Simulation summary

## V2ScO6 (C2/m, No. 12)
r2SCAN+U results
remark: the magnetic order is undecided
net magnetic moment: 1.00 μB per formula unit

## CdCuO2 (I-42d)
OFR2 results
remark: another spin order may be lower
net moment per formula unit: 0.99 μB